Computed values

HSE06 gives V2Te3 in R-3, no. 148 (remark: not the ground state; doubtful: the cell isn't fully relaxed) a unit cell volume (hexagonal axes, Z = 6) of 771.5 Å³ and a volume per atom of 25.72 Å³.
r2SCAN gives ordered Mg0.25Zn0.75O in P3m1, no. 156 a unit cell volume of 94.48 Å³ and a number of atoms in the cell of 8.
r2SCAN gives Ga3O4 in C2/c, no. 15 a unit cell volume of 623.3 Å³ and a number of formula units Z of 8.
PBEsol predicts that PtBaRaK in P3m1, no. 156 has a unit cell volume (4 atoms) of 202.5 Å³.
r2SCAN predicts that Zr3Ba4O10 in I4/mmm, no. 139 has a unit cell volume (Z = 2) of 535.2 Å³.
PET-OMat-S (machine-learned potential) predicts that C15b Ni4LaMg has a unit cell volume of 360.4 Å³ and a number of atoms in the cell of 24.
r²SCAN+D3(BJ) gives ordered Hf0.25Ti0.25Zr0.5Se0.5Te1.5 in P1, no. 1 a unit cell volume of 344.4 Å³ and a number of atoms in the cell of 12.
r2SCAN predicts that Ge3Si3N8 in C2, no. 5 has a unit cell volume of 291.0 Å³ and a number of formula units Z of 2.
r2SCAN gives GaCu2Ca2 in C2/c, no. 15 a unit cell volume of 409.4 Å³ and a number of atoms in the cell of 20.
r2SCAN gives InMgCuTe3 in I-42d, no. 122 a unit cell volume (Z = 8) of 1510 Å³.
PET-MAD-S 1.6+D3(BJ) (machine-learned potential) gives CaCl2 in R-3m, no. 166 a unit cell volume (hexagonal axes, 18 atoms) of 494.6 Å³.
MACE-MPA-0 (machine-learned potential) gives ordered Mg0.5Zn0.5Al2Se4 in R3m, no. 160 a unit cell volume (hexagonal axes) of 939.4 Å³ and a number of atoms in the cell of 42.